{"compound": "LiScAgSi2", "space_group": "I-4m2", "method": "r2SCAN meta-GGA", "total magnetic moment [μB per formula unit]": 0.00}
{"compound": "Hf8Ti25Si15", "space_group": "I422", "method": "r2SCAN meta-GGA", "total magnetic moment [μB per formula unit]": 0.00}
{"compound": "Na3Li2SrNbNiAs4", "space_group": "P1", "method": "r2SCAN meta-GGA", "total magnetic moment [μB per formula unit]": 0.00}
{"compound": "Zr2(CN2)N2", "space_group": "P-3m1", "method": "r2SCAN meta-GGA", "total magnetic moment [μB per formula unit]": 0.00}
{"compound": "K8Mg8RhBi7", "space_group": "P4mm", "method": "r²SCAN+rVV10", "total magnetic moment [μB per formula unit]": 0.00}
{"compound": "VTi2Se4Te2", "space_group": "C2/m", "method": "HSE06 hybrid DFT", "remark": "another spin order may be lower", "total magnetic moment [μB per formula unit]": 1.43}
{"compound": "O3-NaVS2", "space_group": "R-3m", "method": "revPBE", "remark": "not the ground state", "total magnetic moment [μB per formula unit]": 2.0}
{"compound": "Co4Ni5PtCu2", "space_group": "I4/mmm", "method": "r2SCAN meta-GGA", "remark": "another spin order may be lower", "total magnetic moment [μB per formula unit]": 11.15}
{"compound": "VRhSb", "space_group": "F-43m", "method": "DFT-LDA", "remark": "other calculations of this phase find no net moment", "total magnetic moment [μB per formula unit]": 1.00}
{"compound": "LaCu2In2", "space_group": "C2/m", "method": "r²SCAN+rVV10", "total magnetic moment [μB per formula unit]": 0.00}
{"compound": "Zn4InGaO7", "space_group": "P63/mmc", "method": "r2SCAN meta-GGA", "total magnetic moment [μB per formula unit]": 0.00}
{"compound": "Cd(NH2)I", "space_group": "Pmm2", "method": "optB86b-vdW", "total magnetic moment [μB per formula unit]": 0.00}